[PBE] RuRh2Co2 [I4/mmm]: unit cell volume = 129.4 Å³, number of atoms in the cell = 10, volume per atom = 12.94 Å³
[PBEsol] Lu7InO12 [Pm]: cell volume V (20 atoms) = 236.1 Å³
[HSE06] InSnBi [F-43m]: unit cell volume = 404.3 Å³, number of atoms in the cell = 12
[PBE+D3] zinc-blende mercury(II) selenide: volume of the unit cell (8 atoms) = 237.3 Å³, volume per atom = 29.66 Å³
[r2SCAN] HfV2N [P4/nmm]: cell volume V (8 atoms) = 101.9 Å³
[PBEsol] RhCo6Ni [Pm]: volume of the unit cell (8 atoms) = 87.16 Å³
[SevenNet-0 (machine-learned potential)] ScIn3O6 [R3]: volume of the conventional unit cell (hexagonal axes, 30 atoms) = 389.2 Å³
[r2SCAN] B6AsN4 [P-3]: unit cell volume (66 atoms) = 682.4 Å³, volume per atom = 10.34 Å³
[PET-OMat-S (machine-learned potential)] NbTa7 [P4/mmm]: conventional cell volume = 146.1 Å³, number of formula units Z = 1
[PBEsol] PdCuNiSn2 [P3m1]: unit cell volume (5 atoms) = 84.98 Å³, volume per atom = 17.00 Å³
[r2SCAN+U] FeRhO3 [R-3]: unit-cell volume (hexagonal axes, 30 atoms) = 313.8 Å³, volume per atom = 10.46 Å³
[rev-vdW-DF2] Mo3ReS6Se2 [P3m1]: cell volume = 220.4 Å³, number of formula units Z = 1, volume per atom = 18.37 Å³
[LDA] HgMnS2 [R3m] (remark: not the ground state): unit cell volume (hexagonal axes, 12 atoms) = 267.8 Å³
[PBEsol] Hf6GeAs2 [P3]: volume of the unit cell (Z = 2) = 337.0 Å³
[EAM (force field)] NiAl7 [Fm-3m]: conventional cell volume = 509.8 Å³, number of atoms in the cell = 32
[HSE06] Mn3Nb6O11 [P-3m1]: volume of the unit cell (20 atoms) = 242.4 Å³